At the SevenNet-l3i5 (machine-learned potential) level, hexagonal Mg14AgSb (space group P-6m2) shows a cell volume V of 358.1 Å³ and a number of formula units Z of 1. According to r2SCAN+rVV10, hexagonal Zn4TeCl6 (space group P63mc) has a cell volume V (Z = 2) of 693.9 Å³.